Crystal; Symmetry; System; Method; Remark; Result
SrRhAs2; Imm2, no. 44; -; r2SCAN; -; "plasma energy 3.07 eV; √⟨v_F²⟩ 3.96 ×10⁵ m/s; electrical resistivity times electron MFP 22.8 ×10⁻¹⁶ Ω m²; lowest free-carrier plasma energy 1.34 eV; plasma frequency along the direction where it is highest 3.73 eV; product of bulk resistivity and mean free path (ρ_0λ) along the optimal axis 16.1 ×10⁻¹⁶ Ω m²"
Hg0.3125Cd0.6875S0.0625Te0.9375/CdMgTe (56.25% Cd) heterostructure on CdTe(001); -; -; HSE06+SOC; -; "band offset CBM(second layer) − CBM(first layer) 0.887 eV; band offset VBM(first layer) − VBM(second layer) 0.425 eV; calculated band gap E_g of the first layer 0.629 eV; calculated band gap E_g of the second layer 1.941 eV"
Ag2InGaSe4; I-4, no. 82; -; r2SCAN+rVV10; -; "F_vib(50 K) 23 meV per atom; F_vib(100 K) 15 meV per atom; F_vib(200 K) -12 meV per atom; F_vib(298 K) -51 meV per atom; F_vib(600 K) -215 meV per atom; F_vib(1000 K) -490 meV per atom"
Sr3CaSb2S; Immm; -; r2SCAN+rVV10; -; "energy above the hull (EAH) 77 meV per atom; atomization energy per atom 3.92 eV atom⁻¹; density ρ 3.98 g/cm³; DFT+SOC formation energy -1.531 eV atom⁻¹"
Sr2Ge2Si; I4_122, no. 98; -; r2SCAN; -; average volume per atom 27.9 Å^3/atom
NiCu5Au4; P4/mmm, no. 123; -; r2SCAN; -; "Im ε_inter at ħω = 0.5 eV 93; Im ε_inter at ħω = 0.75 eV 47; Im ε_inter at ħω = 1 eV 23; Im ε_inter at ħω = 1.25 eV 18; Im ε_inter at ħω = 1.5 eV 13; Im ε_inter at ħω = 2 eV 11"
InGaCl3; P2_1/c, no. 14; -; r2SCAN+rVV10; -; E_f -1.18 eV atom⁻¹
ScAl4N5; Imm2; -; PET-OMAD-S (machine-learned potential); -; average volume per atom 11.2 Å^3/atom
La7Co2Sn3; Cmmm, no. 65; -; r2SCAN; -; average volume per atom 29.6 Å^3/atom
Ba3Pb2(BO3)3Br; C2221; -; r2SCAN+SOC; -; r2SCAN+SOC band gap 3.15 eV
Ru/amorphous ZrO2 gate stack; -; -; r2SCAN; a learned potential made the glass; "workfunction of the detached gate metal 4.56 eV; unrelaxed work of separation 2.04 J/m²"
BaPtIn2; Cmcm; -; r2SCAN; -; "ω_p (E ∥ a) 3.8 eV; plasma frequency along the b axis 3.5 eV; c-axis plasma frequency 4.1 eV"
Cs6Ag2Br3Cl; C2/m, no. 12; -; r2SCAN+rVV10 shifted to the HSE06 gap; -; "principal refractive index at 589 nm (axis inclined 34° to c) 1.99; 589 nm refractive index along an indicatrix axis inclined at 48° to a 2.09; real part of the refractive index for E ∥ b at 589 nm 2.15"
VS2; R3m, no. 160; under uniaxial strain of -3.6% in the [1-100] direction; HSE06+D3(BJ); -; lowest optical-branch frequency at the BZ center (negative for an imaginary mode) 239.8 cm⁻¹
β-Ga2O3; -; diffusion of the F_O-v_O complex, q=+3; r2SCAN; "The guest and the vacancy have formal charges of one sign, so they may repel, and be kept together only by the definition; this method missed its lab check"; barrier height for migration in the [0 1 0] direction 1.29 eV
AgGeTeO6; C2/c, no. 15; -; r2SCAN and HSE06; -; static dielectric constant 10.7